Calculated properties

* Ag1 Cu2 S4 Sb1 in I$\bar{4}$2m: r²SCAN isochoric heat capacity (50 K) 68.8 J/(mol K), isochoric heat capacity (100 K) 121.6 J/(mol K), isochoric heat capacity (200 K) 170.4 J/(mol K), isochoric heat capacity (298 K) 184.8 J/(mol K), isochoric heat capacity (600 K) 196.0 J/(mol K), isochoric heat capacity (1000 K) 198.4 J/(mol K)
* PdS2O6F2 in P-3: r²SCAN+rVV10 isochoric heat capacity (50 K) 47 J/(mol K), isochoric heat capacity (100 K) 92 J/(mol K), isochoric heat capacity (200 K) 146 J/(mol K), isochoric heat capacity (298 K) 182 J/(mol K), isochoric heat capacity (600 K) 235 J/(mol K), isochoric heat capacity (1000 K) 257 J/(mol K)
* Ra2MgMoO6 in Fm-3m: r²SCAN isochoric heat capacity (50 K) 40 J/(mol K), isochoric heat capacity (100 K) 92 J/(mol K), isochoric heat capacity (200 K) 166 J/(mol K), isochoric heat capacity (298 K) 202 J/(mol K), isochoric heat capacity (600 K) 235 J/(mol K), isochoric heat capacity (1000 K) 244 J/(mol K)
* calcium aluminum antimonide (Ca$_5$Al$_2$Sb$_6$) in Pbam: r²SCAN+rVV10 isochoric heat capacity (50 K) 118 J/(mol K), isochoric heat capacity (100 K) 225 J/(mol K), isochoric heat capacity (200 K) 291 J/(mol K), isochoric heat capacity (298 K) 308 J/(mol K), isochoric heat capacity (600 K) 320 J/(mol K), isochoric heat capacity (1000 K) 322 J/(mol K)
* scandium indium sulfide (ScInS$_3$) in P2$_1$/m: r²SCAN+rVV10 isochoric heat capacity (50 K) 31.5 J/(mol K), isochoric heat capacity (100 K) 66.0 J/(mol K), isochoric heat capacity (200 K) 101.5 J/(mol K), isochoric heat capacity (298 K) 113.0 J/(mol K), isochoric heat capacity (600 K) 121.5 J/(mol K), isochoric heat capacity (1000 K) 123.5 J/(mol K)
* S1 Te1 in P2$_1$2$_1$2$_1$: r²SCAN+rVV10 isochoric heat capacity (50 K) 21.8 J/(mol K), isochoric heat capacity (100 K) 33.6 J/(mol K), isochoric heat capacity (200 K) 43.6 J/(mol K), isochoric heat capacity (298 K) 46.8 J/(mol K), isochoric heat capacity (600 K) 49.0 J/(mol K), isochoric heat capacity (1000 K) 49.6 J/(mol K)
* As1 O6 Sr1 Ta1 in P312: r²SCAN isochoric heat capacity (50 K) 30.6 J/(mol K), isochoric heat capacity (100 K) 68.4 J/(mol K), isochoric heat capacity (200 K) 128.7 J/(mol K), isochoric heat capacity (298 K) 165.6 J/(mol K), isochoric heat capacity (600 K) 205.2 J/(mol K), isochoric heat capacity (1000 K) 216.9 J/(mol K)
* yttrium ruthenium oxide (Y$_5$Ru$_2$O$_{12}$) in C2/m: r²SCAN isochoric heat capacity (50 K) 42 J/(mol K), isochoric heat capacity (100 K) 139 J/(mol K), isochoric heat capacity (200 K) 291 J/(mol K), isochoric heat capacity (298 K) 369 J/(mol K), isochoric heat capacity (600 K) 443 J/(mol K), isochoric heat capacity (1000 K) 462 J/(mol K)
* sodium tantalum oxide (Na$_5$TaO$_5$) in C2/c: r²SCAN isochoric heat capacity (50 K) 35 J/(mol K), isochoric heat capacity (100 K) 106 J/(mol K), isochoric heat capacity (200 K) 189 J/(mol K), isochoric heat capacity (298 K) 226 J/(mol K), isochoric heat capacity (600 K) 260 J/(mol K), isochoric heat capacity (1000 K) 268 J/(mol K)
* copper chromium sulfide (CuCrS$_2$) in R3m: r²SCAN isochoric heat capacity (50 K) 20.4 J/(mol K), isochoric heat capacity (100 K) 48.8 J/(mol K), isochoric heat capacity (200 K) 79.2 J/(mol K), isochoric heat capacity (298 K) 89.2 J/(mol K), isochoric heat capacity (600 K) 97.2 J/(mol K), isochoric heat capacity (1000 K) 98.8 J/(mol K)
* Ag1 As1 Rb2 S4 in P$\bar{1}$: r²SCAN+rVV10 isochoric heat capacity (50 K) 84.8 J/(mol K), isochoric heat capacity (100 K) 132.0 J/(mol K), isochoric heat capacity (200 K) 172.0 J/(mol K), isochoric heat capacity (298 K) 185.6 J/(mol K), isochoric heat capacity (600 K) 196.0 J/(mol K), isochoric heat capacity (1000 K) 198.4 J/(mol K)
* In4Sb2S9 in P-3c1: r²SCAN isochoric heat capacity (50 K) 118 J/(mol K), isochoric heat capacity (100 K) 236 J/(mol K), isochoric heat capacity (200 K) 326 J/(mol K), isochoric heat capacity (298 K) 351 J/(mol K), isochoric heat capacity (600 K) 368 J/(mol K), isochoric heat capacity (1000 K) 372 J/(mol K)